First-principles data

PET-OMat-S (machine-learned potential) gives GeSi2N4 (space group Pm) a unit cell volume (14 atoms) of 157.8 Å³.
DFT-PBEsol gives TlCuIn2S4 (space group I-42m) a unit-cell volume of 401.9 Å³ and a number of formula units Z of 2.
r2SCAN+rVV10 predicts that Rb2GeAs2 (space group Ibam) has a unit cell volume of 658.0 Å³, a number of atoms in the cell of 20 and a volume per atom of 32.90 Å³.
PET-OMAD-S+D3(BJ) (machine-learned potential) gives Ga5AlN6 (space group P31m) a cell volume V of 132.4 Å³ and a number of formula units Z of 1.
SevenNet-l3i5 (machine-learned potential) gives Co3Pt2Cu3 (space group P4mm) a unit cell volume (8 atoms) of 99.20 Å³.
PET-OMAD-S+D3(BJ) (machine-learned potential) predicts that BiGaSe2Te (space group R3m) has a unit cell volume (hexagonal axes) of 370.0 Å³ and a number of atoms in the cell of 15.
DFT-r2SCAN predicts that Ca2NiCu (space group Amm2) has a conventional cell volume (8 atoms) of 179.9 Å³ and a volume per atom of 22.49 Å³.
r2SCAN+D3(BJ)-ATM gives MgLa2TiO6 (space group C2/m) a volume of the unit cell of 241.2 Å³ and a number of atoms in the cell of 20.
HSE06+D3 gives As2SeSBr2 (space group Pm) a unit cell volume of 160.0 Å³ and a number of atoms in the cell of 6.
DFT-r2SCAN gives Bi2MgO6 (space group P42/mnm) a volume of the conventional unit cell (18 atoms) of 229.0 Å³ and a volume per atom of 12.72 Å³.
MACE-MPA-0 (machine-learned potential) predicts that CoFeNi2 (space group Pmmm) (remark: not the ground state) has a unit-cell volume of 44.84 Å³, a number of atoms in the cell of 4 and a volume per atom of 11.21 Å³.
DFT-r2SCAN gives Fe3Ga3Ge4 (space group Im-3m) a volume of the unit cell of 609.6 Å³, a number of formula units Z of 4 and a volume per atom of 15.24 Å³.